formula  space group  theory  formation energy [eV/atom]
K9Se  P-3m1  DFT-r2SCAN  -0.3
CsFePO4  No. 62  DFT-r2SCAN  -2.2